Calculated properties

r2SCAN predicts that Al$_3$BMo$_2$Zr$_3$ (space group #193) has a unit cell volume of 300.4 Å³ and a number of atoms in the cell of 18.
SevenNet-0 (machine-learned potential) predicts that IrO$_4$Rh (space group #65) has a unit cell volume of 130.6 Å³, a number of formula units Z of 2 and a volume per atom of 10.88 Å³.
HSEsol gives AlH$_5$K$_2$ (space group #123) a volume of the unit cell of 120.0 Å³ and a number of atoms in the cell of 8.
GAM gives Ni$_2$RhZr$_5$ (space group #115) a cell volume of 149.6 Å³, a number of atoms in the cell of 8 and a volume per atom of 18.70 Å³.
r2SCAN gives GeS$_2$ (space group #92) a unit cell volume (12 atoms) of 287.5 Å³.
PBEsol gives CoNb (space group #221) a volume of the unit cell (Z = 1) of 28.13 Å³.
r2SCAN gives Al$_{15}$BCo$_{15}$Ru (space group #8) a volume of the conventional unit cell (Z = 2) of 719.4 Å³ and a volume per atom of 11.24 Å³.
r2SCAN gives Tl2Te3 (space group Cc) a unit cell volume of 730.2 Å³, a number of atoms in the cell of 20 and a volume per atom of 36.51 Å³.
r2SCAN gives As$_2$CdTe$_5$Tl$_2$ (space group #156) a cell volume V (Z = 1) of 319.9 Å³.
MEAM (force field) predicts that Pd$_2$Ti (space group #139) has a unit-cell volume (6 atoms) of 90.67 Å³.
SevenNet-0 (machine-learned potential) gives Ga$_2$LiPt (space group #225) a cell volume of 236.2 Å³ and a number of atoms in the cell of 16.
HSE06 gives Cl$_5$Cs$_2$In (space group #123) a unit cell volume of 297.9 Å³ and a number of atoms in the cell of 8.
r2SCAN gives Mo$_2$N$_5$Y (space group #63) a volume of the conventional unit cell (32 atoms) of 499.8 Å³.
rVV10 gives C$_4$H$_9$NO$_2$Se (space group #2) a cell volume V (34 atoms) of 305.9 Å³.
r2SCAN predicts that CuMnO$_4$V (space group #63) has a unit cell volume of 319.2 Å³ and a number of formula units Z of 4.
r2SCAN gives FeNi$_3$Pd$_3$Pt (space group #25) a unit cell volume of 105.3 Å³ and a number of atoms in the cell of 8.
r2SCAN predicts that Al$_2$Ca$_3$In$_4$ (space group #12) has a unit cell volume of 464.9 Å³ and a number of formula units Z of 2.
HSE06+D3 gives B2 LuIr (space group Pm-3m) a cell volume (Z = 1) of 35.68 Å³.
PBEsol gives Ta3TiCu3 (space group P-6m2) a unit cell volume (7 atoms) of 103.3 Å³ and a volume per atom of 14.75 Å³.
HSE06 gives Ge$_2$PbSn (space group #26) a unit cell volume (Z = 2) of 241.2 Å³.
r2SCAN predicts that ClFe$_8$S$_7$ (space group #99) has a cell volume (Z = 1) of 311.0 Å³.
r2SCAN gives Be$_4$Rh$_5$Si (space group #166) a conventional cell volume (hexagonal axes, 30 atoms) of 328.5 Å³.
HSE06 gives Al$_3$Ga$_2$Ta (space group #115) a volume of the unit cell (6 atoms) of 101.3 Å³.
PBEsol gives InN$_2$Sc (space group #166) a volume of the unit cell (hexagonal axes) of 142.6 Å³ and a number of atoms in the cell of 12.
r2SCAN+rVV10 gives TaNb2Te6 (space group C2/m) a unit cell volume of 489.4 Å³ and a number of formula units Z of 2.
r2SCAN gives Al$_3$TiZr$_2$ (space group #194) a unit cell volume of 221.2 Å³, a number of formula units Z of 2 and a volume per atom of 18.43 Å³.
EAM (force field) predicts that MoWPt4 (space group P6/mmm) has a unit cell volume of 98.09 Å³ and a number of atoms in the cell of 6.
rSCAN predicts that Au$_2$SbSn (space group #123) has a cell volume (Z = 1) of 92.98 Å³.
PBEsol predicts that α-Al2O3 (space group R-3c) has a cell volume (hexagonal axes, 30 atoms) of 257.8 Å³ and a volume per atom of 8.593 Å³.
PBE predicts that In4Te2SeS (space group Fmm2) has a volume of the conventional unit cell (32 atoms) of 1001 Å³ and a volume per atom of 31.29 Å³.
r2SCAN gives PdNi3Au3In5 (space group P3m1) a unit-cell volume of 228.6 Å³ and a number of formula units Z of 1.
r2SCAN predicts that BiCl$_6$InK$_2$ (space group #146) has a volume of the unit cell (hexagonal axes, Z = 3) of 1018 Å³.